{"formula": "Sr2La2CoFeO8", "sg": "Pm", "xc": "r2SCAN+U", "lanthanum 5d occupation number per atom": 1.2, "occupied La 5d band center relative to the valence band maximum [eV]": -3.17, "lanthanum 4f occupation number per atom": 0.2, "occupied La 4f band center relative to the valence band maximum [eV]": -2.33, "cobalt 3d occupation number per atom": 7.0, "occupied Co 3d band center relative to the valence band maximum [eV]": -3.77}
{"formula": "Sc5Si2Sb", "sg": "I4/mcm", "xc": "r2SCAN meta-GGA", "antimony 5p occupation number per atom": 4.0, "centroid of the occupied Sb 5p PDOS (EF = 0) [eV]": -3.41}